crystal; space group; case; functional; result
hexagonal Ga1 Ir1 Mg2(0001) surface; P6_3/mmc; slab: large; RPBE; "hydrogen adsorption energy calculated with the RPBE functional -0.48 eV; RPBE-calculated adsorption energy E_ads for CH3 0.95 eV; RPBE adsorption energy of H relative to that of CH3 -1.43 eV"
Ti3CuO; Cmcm; (130) surface; RPBE; hydrogen adsorption energy calculated with the RPBE functional -0.85 eV